DFT results

monoclinic Al₂Se₅ in C2/m, No. 12, valence-band holes by r2SCAN + SOC → thermoelectric power (TEP) at 900 K with doping of 1e+18 per cubic centimetre 694 μV K⁻¹, thermoelectric power (TEP) at 900 K with doping of 1e+19 per cubic centimetre 497 μV K⁻¹, thermoelectric power (TEP) at 900 K with doping of 1e+20 per cubic centimetre 305 μV K⁻¹, thermoelectric power (TEP) at 900 K with doping of 1e+21 per cubic centimetre 141 μV K⁻¹
orthorhombic LiYb₂F₇ in Cmm2, No. 35 by DFT (r2SCAN) → average Li Bader charge 0.93 e, average Yb Bader charge 2.36 e, average F Bader charge -0.81 e
cubic HfTiMoPt in F4̄3m, No. 216 by DFT (r2SCAN) → CIELAB lightness 79, a* value 5, b* (CIELAB color) -7, chroma (C*ab) 9
cubic MgLaScCd in F4̄3m, No. 216 by DFT (r2SCAN) → formation energy -0.19 eV atom⁻¹
monoclinic Rb₂CeSc₂S₆ in C2/m, No. 12 by r2SCAN+rVV10 → maximum phonon frequency 346 1/cm, highest long-wavelength LO phonon frequency ωLO 346 1/cm, average phonon frequency ⟨ω⟩ 184 1/cm, θD (from mean phonon frequency) 354 K, largest phonon DOS gap 0 1/cm, E_ZPE 34.3 meV per atom
trigonal Pd₂TeSe₆ in P3̄1m, No. 162 by SevenNet-l3i5 (machine-learned potential) → isotropic shear modulus μ (Hill approximation) 8.21 GPa, Hill-averaged Young's modulus 22.28 GPa, C11 75.41 GPa, C12 28.89 GPa, C13 21.67 GPa, C33 17.51 GPa
tetragonal ordered Ba₀.₈Sr₀.₂Te in I4/mmm, No. 139 by DFT (PBEsol) → V/N 40.7 Å3/atom
MnSb2S4 in C2/m by r2SCAN+rVV10 → maximum spin moment within an atomic sphere 4.29 μ_B
non-crystalline SiAlLaOxNy (Si:Al:La = 52:34:14, O:N = 90:10) by DFT (r2SCAN) (remark: a learned potential made the glass) → static relative permittivity 7.897
orthorhombic HgBeS₂ in Pna2₁, No. 33, cobalt on the mercury site by r2SCAN with HSE06 band edges (remark: further charges may be stable) → unpaired-spin count for q = +1 4, unpaired-spin count for q = 0 3, unpaired-spin count for q = -1 2
rhombohedral Mg₄RhPd₂Ag in R3̄m, No. 166 by vdW-DF2 (remark: doubtful: it includes the strain energy of another functional's geometry) → formation energy -0.59 eV atom⁻¹
tetragonal ordered SrSe₀.₈S₀.₂ in I4/mmm, No. 139, for T = 600 K by r2SCAN+rVV10 → 100 × F_cubic/F_harmonic at classical thermal displacements 24, four-phonon percentage of the total scattering rate of heat-carrying phonons 20, percentage of κ_lat carried by phonon coherences 8
tetragonal Ag₂PbSiO₄ in I4̄, No. 82 by r2SCAN+D3(BJ) → calculated band gap 1.80 eV
Cu2AgAu8 in Cmmm by DFT (r2SCAN) → CIELAB lightness 84, a* value 5, b* (CIELAB color) 12, chroma (C*ab) 13
cubic Fr₂TlYbF₆ in Fm3̄m, No. 225 by DFT (r2SCAN) → formation energy -3.21 eV atom⁻¹
trigonal AgIrVO₆ in P3̄1c, No. 163 by DFT (r2SCAN) → average atomic basin volume of silver from Bader analysis 15.5 Å³, average atomic basin volume of iridium from Bader analysis 10.9 Å³, average atomic basin volume of vanadium from Bader analysis 6.3 Å³, average atomic basin volume of oxygen from Bader analysis 12.0 Å³
monoclinic MgTiMoSe₄ in Cm, No. 8 by DFT (r2SCAN) (remark: the magnetic order is undecided) → max. atomic moment 0.13 μ_B, saturation magnetic polarisation Js 0.02 T, absolute value of the spin polarization at EF 16 %, energy by which FM order is favored over the best competing order 0.0 meV per magnetic atom
cubic ordered Mg₀.₇₅Zn₀.₂₅O in P4̄3m, No. 215 by DFT (r2SCAN) (remark: signs depend on the cell's orientation) → lattice-mediated part of the Pockels coefficient r41 1.02 pm/V
trigonal Sr₂SnSe₃ in P3̄m1, No. 164 by r2SCAN+rVV10 → m*_DOS (electrons) 0.34 m₀, 300 K effective density of conduction-band states NC 4.9e+18 per cm³, splitting between the lowest and second-lowest conduction bands 1.18 eV, hole effective mass mh* 0.86 m₀, valence band DOS mass 0.88 m₀, VB effective density of states at 300 K 2.1e+19 per cm³
NbCrIr6 in P-6m2 by DFT (r2SCAN) → absolute value of the spin moment μS at the Cr site (SOC included) 2.22 μ_B
monoclinic NbOIBr₂ in C2, No. 5 by rVV10 → formation energy -1.61 eV atom⁻¹
CoIr7 in Fm-3m, Co and Ir on each other's sites, charge: 0 by DFT (r2SCAN) → E_f (close antisite pair) 0.28 eV
orthorhombic RbKS in Pnma, No. 62, conduction electrons by r2SCAN + SOC → thermoelectric power (TEP) at 300 K with doping of 1e+18 per cubic centimetre -349 μV K⁻¹, thermoelectric power (TEP) at 300 K with doping of 1e+19 per cubic centimetre -164 μV K⁻¹, thermoelectric power (TEP) at 300 K with doping of 1e+20 per cubic centimetre -46 μV K⁻¹
orthorhombic Th₂CoNiSi₄ in Amm2, No. 38 by DFT (r2SCAN) → nickel 3d occupation number per atom 8.8, occupied Ni 3d band center relative to the Fermi level -2.58 eV, silicon 3p occupation number per atom 2.7, occupied Si 3p band center relative to the Fermi level -3.50 eV
tetragonal MgFeP in P4/nmm, No. 129 by DFT (r2SCAN) → C11 179 GPa, C12 68.2 GPa, C13 61.6 GPa, C33 208 GPa, C44 70.1 GPa, C66 74.2 GPa
hexagonal LaPd₂Al₃ in P6/mmm, No. 191, (112̄1) slab by DFT (r2SCAN) → WF 3.86 eV
tetragonal Mo₂Ni₉Zn in P4/mmm, No. 123 by DFT (r2SCAN) → CIELAB lightness 85, a* value 0.00, b* (CIELAB color) 1, chroma (C*ab) 1
Sc5CS4 in I4/mmm by DFT (r2SCAN) → average atomic basin volume of scandium from Bader analysis 10.4 Å³, average atomic basin volume of carbon from Bader analysis 19.9 Å³, average atomic basin volume of sulfur from Bader analysis 24.2 Å³
Ba3P2Se8 in P21/c, interstitial Ba by r2SCAN+rVV10 with HSE06 band edges (remark: further charges may be stable) → (0/2+) thermodynamic transition level above the valence band edge 1.22 eV, (0/2+) thermodynamic transition level below the conduction band edge 0.82 eV
MgO₂H₂(0001)/hexagonal CuAlO₂(101̄0) by r2SCAN+rVV10 with HSE06 band edges → valence band offset of MgO₂H₂ with respect to CuAlO₂ 0.256 eV, conduction band offset of MgO₂H₂ with respect to CuAlO₂ 3.30 eV
monoclinic Cu₈Ge₃ in C2/m, No. 12 by DFT (r2SCAN) → mass density 8.72 g/cm^3, E_compound − E_competing phases 62 meV per atom, E_coh 3.83 eV atom⁻¹, density of states at the Fermi level 0.31 per eV per atom
tetragonal LiTlZnS₂ in I4̄m2, No. 119 by r2SCAN shifted to the HSE06 gap → n⊥c (λ = 589 nm) 2.68, index of refraction along c at a wavelength of 589 nm 2.69